DFT results

Formula  Space group  Functional  Remark  Result
TaW3  Fm-3m  EAM (force field)  -  unit cell volume 260.4 Å³; number of formula units Z 4; volume per atom 16.27 Å³
copper iron sulfide (CuFeS2)  P-4m2, tetragonal  DFT (LDA)  doubtful  unit cell volume (Z = 1) 61.92 Å³
Sn3Zn3Se4Te2  P3m1  DFT (LDA)  -  unit cell volume 360.3 Å³; number of atoms in the cell 12
ordered Sn0.1Ge0.6Si0.3  Cm, monoclinic  MACE-MPA-0 (machine-learned potential)  -  unit cell volume (20 atoms) 467.0 Å³
MgHg2S3  Cc  SCAN+rVV10  -  unit cell volume (Z = 4) 583.9 Å³
GeBiGaSe4  I-4m2, tetragonal  DFT-PBEsol  -  unit cell volume (14 atoms) 348.0 Å³
BeZnGe2As4  I-42m, tetragonal  DFT (r2SCAN)  -  unit cell volume 336.8 Å³; number of atoms in the cell 16; volume per atom 21.05 Å³
zinc-blende MgSe  F-43m  DFT-PBEsol  -  unit cell volume (Z = 4) 209.2 Å³
ZnPd2Si2  C2/m  DFT (r2SCAN)  -  unit cell volume 159.9 Å³; number of formula units Z 2
Zn2NBr  Pna21, orthorhombic  DFT-PBEsol  -  unit cell volume (Z = 4) 279.9 Å³
TbPtAs  P42/mmc, tetragonal  DFT-PBEsol  -  unit cell volume 132.0 Å³; number of atoms in the cell 6
GaAlNAs  Pmm2, orthorhombic  AM05  -  unit cell volume (4 atoms) 64.12 Å³
HfAuIn  F-43m, cubic  DFT-PBEsol  -  unit cell volume 261.3 Å³; number of atoms in the cell 12
Ti3NbPt2  P4/mmm, tetragonal  DFT-PBEsol  -  unit cell volume (Z = 1) 94.41 Å³
Hg2Mg5S4Se3  R3m  DFT (r2SCAN)  -  unit cell volume (hexagonal axes) 1054 Å³; number of formula units Z 3; volume per atom 25.09 Å³
δ-Pd2Al3  -  DFT (r2SCAN)  -  unit cell volume (Z = 1) 79.47 Å³
barium copper sulfur fluoride (BaCuSF)  P4/nmm, tetragonal  r2SCAN0  -  unit cell volume 152.1 Å³; number of atoms in the cell 8; volume per atom 19.01 Å³
Rh5NiAl4  P4/mmm, tetragonal  DFT (r2SCAN)  -  unit cell volume (Z = 1) 130.6 Å³; volume per atom 13.06 Å³
Ti2RhAl  I4/mmm  DFT (r2SCAN)  -  unit cell volume 244.6 Å³; number of formula units Z 4
WMoIrPt  Pmmm, orthorhombic  DFT-PBEsol  -  unit cell volume 59.12 Å³; number of atoms in the cell 4
Ba2GaSbO6  Fm-3m, cubic  WC  -  unit cell volume (40 atoms) 532.7 Å³
HfZr2N3  P21/m, monoclinic  rMS-RPBEl  -  unit cell volume (12 atoms) 143.1 Å³
double perovskite Sr2CoReO6  -  DFT (r2SCAN)  doubtful  unit cell volume 245.0 Å³; number of formula units Z 2; volume per atom 12.25 Å³
PtCuAl3  I4mm  DFT-PBE  -  unit cell volume (10 atoms) 146.6 Å³; volume per atom 14.66 Å³